Within hybrid DFT (HSE06), Ga2O3 (space group Pbcn) (-1% uniaxial strain along [001]) is found to have a lowest optical phonon frequency at Γ (imaginary shown as negative) of 137.9 cm^-1.

Within DFT (LDA), MgLaNO (space group #123) is found to have a Hill shear modulus of 73.87 GPa, an E_VRH of 187.1 GPa, an elastic constant C11 of 195.2 GPa, an elastic constant C12 of 78.91 GPa, an elastic constant C13 of 92.29 GPa and an elastic constant C33 of 320.8 GPa.

magnesium gallium oxide (MgGa2O4) (space group #8) was studied in DFT (r2SCAN), where its energy separation between the two highest valence bands equals 0.00 eV.

Within r2SCAN + SOC, valence-band holes in zinc-blende gallium monophosphide is found to have a maximum PF/τ at room temperature of 15 ×10¹⁰ W/(m K² s), a maximum PF/τ at 600 K of 43 ×10¹⁰ W/(m K² s) and a maximum PF/τ at 900 K of 77 ×10¹⁰ W/(m K² s).

ordered Ta0.5Nb0.5S2 (space group #6) was studied in r2SCAN+rVV10, where its electron effective mass along the b axis equals 1.2 mₑ, its electron m* at 6° relative to the a axis equals 2.5 mₑ and its electron effective mass me* at 6° from the (001) normal equals 33 mₑ.

Tl2PmYSe4 (space group #10) was studied in r2SCAN+rVV10, where its out-of-plane hole effective mass (⊥ ab) equals 0.17 mₑ, its mh* along b equals 0.41 mₑ and its hole eff. mass (a direction) equals 0.41 mₑ.

49.4SiO2-15.4Al2O3-27.2GeO2-8B2O3 glass (mol%) was studied in r2SCAN+rVV10 (remark: a learned potential made the glass; the cells have voids), where its vibrational specific heat (harmonic, T = 500 K) equals 0.872 J g⁻¹ K⁻¹ and its vibrational specific heat (harmonic, T = 600 K) equals 0.925 J g⁻¹ K⁻¹.

CuPdTe3 (space group #11) was studied in r2SCAN+rVV10, where its σ_abs/V for a small spherical nanoparticle in water at λ = 400–700 nm equals 24 μm²/μm³ and its σ_abs/V for a small spherical nanoparticle in water at λ = 700–1350 nm equals 4.1 μm²/μm³.